compound  space group  theory  remark  result
CoCu7  Fm-3m  r²SCAN  not the ground state; doubtful  unit cell volume 370.5 Å³; number of atoms in the cell 32; volume per atom 11.58 Å³
AgAsBr4  C2/m, No. 12  PBE+D3(BJ)  -  volume of the unit cell (12 atoms) 336.4 Å³
Y3CoAl3Ge2  P-62m, No. 189  r²SCAN  -  volume of the unit cell 172.4 Å³; number of formula units Z 1
Ca2Sn3As  Cm, No. 8  PBEsol  -  unit cell volume (Z = 4) 618.3 Å³; volume per atom 25.76 Å³
PbFCl-type lanthanum fluoroselenide  P4/nmm, No. 129  rev-vdW-DF2  -  unit cell volume (Z = 2) 124.6 Å³
HfTaMoC3  C2/c, No. 15  PET-MAD-S 1.6 (machine-learned potential)  -  volume of the unit cell 267.9 Å³; number of atoms in the cell 24
La3TlGe  P63/mmc  r²SCAN  -  unit cell volume 311.5 Å³; number of formula units Z 2
Lu3Ni2Au  P4/mmm, No. 123  PBEsol  -  volume of the unit cell (Z = 1) 110.8 Å³
Sr6N3ClF2  P-3m1, No. 164  r²SCAN  -  unit cell volume (12 atoms) 242.2 Å³
CaGa2As2  R-3m, No. 166  MACE-MPA-0 (machine-learned potential)  -  conventional cell volume (hexagonal axes, 15 atoms) 349.4 Å³; volume per atom 23.30 Å³
Pt2Co2GeSi3  Pm, No. 6  PET-OMat-S (machine-learned potential)  -  cell volume V 110.8 Å³; number of formula units Z 1
lithium aluminum disulfide  P41212, No. 92  r2SCANh  -  volume of the unit cell (16 atoms) 327.7 Å³
PbBi2Te2  P-3m1, No. 164  PBEsol  -  volume of the unit cell (Z = 3) 505.3 Å³
indium metal  Im-3m, No. 229  PET-OMat-S (machine-learned potential)  -  unit cell volume (2 atoms) 55.32 Å³; volume per atom 27.66 Å³
ruthenium monosilicide  Fm-3m, No. 225  SCAN  -  cell volume V 112.0 Å³; number of atoms in the cell 8
TaTiRu2  P4/mmm  PBE  -  unit cell volume 61.03 Å³; number of atoms in the cell 4
Na2BeP  P4/nmm, No. 129  r²SCAN  -  conventional cell volume 163.6 Å³; number of formula units Z 2
FeRhPt2  P4/mmm  r²SCAN  -  cell volume V (Z = 1) 57.32 Å³
Sc8Ru2LiZn  I4/mmm, No. 139  PET-OMat-S (machine-learned potential)  -  unit-cell volume (24 atoms) 491.0 Å³
MnFe2SiN4  C2, No. 5  r²SCAN  -  unit-cell volume 344.3 Å³; number of formula units Z 4
Ba2MgAu  P3m1, No. 156  rSCAN  -  unit cell volume 178.8 Å³; number of formula units Z 1; volume per atom 44.70 Å³
tetragonal scheelite bismuth vanadium tetraoxide  I41/a, No. 88  HSE06  -  unit cell volume (Z = 4) 303.8 Å³; volume per atom 12.66 Å³
Be2Zn3S4Se  R3m, No. 160  PET-MAD-S 1.6 (machine-learned potential)  -  volume of the conventional unit cell (hexagonal axes, Z = 3) 542.0 Å³; volume per atom 18.07 Å³
SrCdF4  I41/a, No. 88  r²SCAN  -  unit cell volume (Z = 4) 349.4 Å³
SiGeO4  P21, No. 4  PBEsol  -  unit cell volume 187.2 Å³; number of formula units Z 2; volume per atom 15.60 Å³
Hf11Ge2N10  P-3m1, No. 164  r²SCAN  -  cell volume 293.7 Å³; number of atoms in the cell 23; volume per atom 12.77 Å³
YbMgS2  R-3m  r²SCAN  -  unit cell volume (hexagonal axes, 12 atoms) 238.1 Å³
Au3Ag3In2Sn  P3m1, No. 156  LDA  -  unit cell volume (9 atoms) 191.1 Å³
ReP2O7  P21  r²SCAN  -  volume of the unit cell 266.8 Å³; number of atoms in the cell 20
Sn2CSi5  Cm, No. 8  GFN1-xTB (tight binding)  -  conventional cell volume (Z = 2) 337.1 Å³
In4AlGaAs4Sb2  C2  PET-MAD-S 1.6+D3(BJ) (machine-learned potential)  -  unit-cell volume (Z = 2) 675.1 Å³
zirconium disulphide  C2/m, No. 12  r²SCAN  -  unit cell volume 417.7 Å³; number of formula units Z 6